Computed values

r²SCAN+rVV10 shifted to the HSE06 gap run on Cs2Cu2Se4U [C2/m] finished: refractive index at 589 nm (nearly perpendicular to the ab plane) = 2.43, refractive index at 589 nm (at 5° from a) = 3.02, refractive index at 589 nm (along b) = 3.11
r²SCAN+rVV10 shifted to the HSE06 gap run on Rb4LuSbCl12 [P4/mmm] finished: refractive index at 589 nm (across c) = 1.83, refractive index at 589 nm (along c) = 1.87
r²SCAN+rVV10 shifted to the HSE06 gap run on C20H14Br4N6O6 [P-1] finished: refractive index at 589 nm (at 64° from c) = 1.60, refractive index at 589 nm (at 26° from c) = 1.95, refractive index at 589 nm (at 27° from b) = 2.10
r²SCAN shifted to the HSE06 gap run on Rb2CaCuF6 [P4/mmm] finished: refractive index at 589 nm (across c) = 1.46, refractive index at 589 nm (along c) = 1.44
r²SCAN+rVV10 shifted to the HSE06 gap run on C13H15ClN4O3 [P1] finished: refractive index at 589 nm (at 21° from a) = 1.53, refractive index at 589 nm (at 35° from c) = 1.77, refractive index at 589 nm (at 49° from b) = 1.78
r²SCAN shifted to the HSE06 gap run on MgO7P2Sn [P-1] finished: refractive index at 589 nm (at 41° from c) = 1.79, refractive index at 589 nm (at 26° from a) = 1.82, refractive index at 589 nm (at 13° from b) = 1.84
r²SCAN shifted to the HSE06 gap run on AgMg2Nb2O8 [P-1] finished: refractive index at 589 nm (at 35° from b) = 2.17, refractive index at 589 nm (at 19° from a) = 2.52, refractive index at 589 nm (at 17° from c) = 2.61
r²SCAN+rVV10 shifted to the HSE06 gap run on C10H14 [P2_1/c] finished: refractive index at 589 nm (at 34° from a) = 1.59, refractive index at 589 nm (along b) = 1.75, refractive index at 589 nm (at 55° from c) = 1.83
r²SCAN+rVV10 shifted to the HSE06 gap run on DyTeI [Pmmn] finished: refractive index at 589 nm (along a) = 2.75, refractive index at 589 nm (along b) = 2.98, refractive index at 589 nm (along c) = 2.56
r²SCAN+rVV10 shifted to the HSE06 gap run on K3S6ScY2 [C2/m] finished: refractive index at 589 nm (perpendicular to the ab plane) = 2.19, refractive index at 589 nm (along b) = 2.33, refractive index at 589 nm (along a) = 2.33
r²SCAN shifted to the HSE06 gap run on BaF2MoO5Te [P2_1/c] finished: refractive index at 589 nm (at 9° from a) = 1.97, refractive index at 589 nm (along b) = 2.07, refractive index at 589 nm (nearly perpendicular to the ab plane) = 2.12
r²SCAN+U shifted to the HSE06 gap run on FeO6SbZn2 [P2_1/m] finished: refractive index at 589 nm (at 26° from a) = 2.16, refractive index at 589 nm (at 27° from c) = 2.19, refractive index at 589 nm (along b) = 2.20
r²SCAN+U shifted to the HSE06 gap run on CaCrIO2 [C2/m] finished: refractive index at 589 nm (at 30° from c) = 2.01, refractive index at 589 nm (along b) = 2.03, refractive index at 589 nm (at 44° from a) = 2.08
r²SCAN+rVV10 shifted to the HSE06 gap run on Cl2Cu2IK [P2_1/m] finished: refractive index at 589 nm (at 33° from c) = 1.99, refractive index at 589 nm (along b) = 2.00, refractive index at 589 nm (at 12° from a) = 2.09
r²SCAN+rVV10 shifted to the HSE06 gap run on AlBa2BiSe5 [Cmc2_1] finished: refractive index at 589 nm (along a) = 3.00, refractive index at 589 nm (along b) = 2.89, refractive index at 589 nm (along c) = 2.87
r²SCAN shifted to the HSE06 gap run on Al2F2O4Sn [Pnma] finished: refractive index at 589 nm (along a) = 1.69, refractive index at 589 nm (along b) = 1.68, refractive index at 589 nm (along c) = 1.70
r²SCAN+rVV10 shifted to the HSE06 gap run on BiIn2Se4 [P4/nnc] finished: refractive index at 589 nm (across c) = 3.29, refractive index at 589 nm (along c) = 3.16
r²SCAN+rVV10 shifted to the HSE06 gap run on BrCs4H2I [P2/m] finished: refractive index at 589 nm (along b) = 1.72, refractive index at 589 nm (along a) = 1.72, refractive index at 589 nm (perpendicular to the ab plane) = 1.74
r²SCAN shifted to the HSE06 gap run on F7IrYb [P2_1] finished: refractive index at 589 nm (nearly perpendicular to the ab plane) = 2.43, refractive index at 589 nm (at 6° from a) = 2.99, refractive index at 589 nm (along b) = 2.99
r²SCAN+rVV10 shifted to the HSE06 gap run on C3H4LiN7O [P-1] finished: refractive index at 589 nm (at 23° from a) = 1.48, refractive index at 589 nm (at 13° from b) = 1.82, refractive index at 589 nm (nearly perpendicular to the ab plane) = 1.92
r²SCAN+U shifted to the HSE06 gap run on LiNiO4Pt [Imma] finished: refractive index at 589 nm (along a) = 3.61, refractive index at 589 nm (along b) = 3.64, refractive index at 589 nm (along c) = 2.80
r²SCAN+rVV10 shifted to the HSE06 gap run on C8H8ClN3S [P-1] finished: refractive index at 589 nm (at 42° from b) = 1.59, refractive index at 589 nm (at 49° from b) = 1.94, refractive index at 589 nm (at 43° from a) = 2.56
r²SCAN+rVV10 shifted to the HSE06 gap run on Cl6CuRa2 [P2_1/c] finished: refractive index at 589 nm (along b) = 1.76, refractive index at 589 nm (at 3° from a) = 1.80, refractive index at 589 nm (nearly perpendicular to the ab plane) = 1.84
r²SCAN+rVV10 shifted to the HSE06 gap run on C23H28NO3P [P1] finished: refractive index at 589 nm (at 44° from c) = 1.65, refractive index at 589 nm (at 32° from a) = 1.75, refractive index at 589 nm (at 50° from c) = 1.83
r²SCAN+rVV10 shifted to the HSE06 gap run on C10H10N2O6 [P21/c] finished: refractive index at 589 nm (perpendicular to the ab plane) = 1.59, refractive index at 589 nm (along b) = 1.74, refractive index at 589 nm (along a) = 2.32
r²SCAN+U+rVV10 shifted to the HSE06 gap run on CdMn2Br6 [C2/m] finished: refractive index at 589 nm (at 38° from c) = 1.98, refractive index at 589 nm (along b) = 2.02, refractive index at 589 nm (at 50° from a) = 2.03
r²SCAN shifted to the HSE06 gap + spin-orbit coupling run on BaHgI2O2Pb [Cm] finished: refractive index at 589 nm (at 44° from c) = 2.34, refractive index at 589 nm (along b) = 2.41, refractive index at 589 nm (at 11° from a) = 2.47
r²SCAN shifted to the HSE06 gap run on Al4CaO8Sr [Imm2] finished: refractive index at 589 nm (along a) = 1.66, refractive index at 589 nm (along b) = 1.68, refractive index at 589 nm (along c) = 1.67
r²SCAN shifted to the HSE06 gap run on AcO7RbTa2 [P4/mmm] finished: refractive index at 589 nm (across c) = 1.95, refractive index at 589 nm (along c) = 2.00
r²SCAN shifted to the HSE06 gap run on KZnPd2F8 [P-1] finished: refractive index at 589 nm (at 18° from c) = 0.99, refractive index at 589 nm (at 37° from a) = 1.76, refractive index at 589 nm (at 41° from b) = 1.83
r²SCAN+U shifted to the HSE06 gap run on CrTi(PO4)2 [P1] finished: refractive index at 589 nm (nearly perpendicular to the bc plane) = 1.75, refractive index at 589 nm (at 19° from b) = 1.79, refractive index at 589 nm (at 13° from c) = 1.83
r²SCAN shifted to the HSE06 gap run on P2S6Sn2 [Pc] finished: refractive index at 589 nm (along b) = 2.77, refractive index at 589 nm (at 10° from c) = 2.79, refractive index at 589 nm (nearly perpendicular to the bc plane) = 2.89; vs expt.: refractive index = 2.8 (single crystal, at 1313 nm)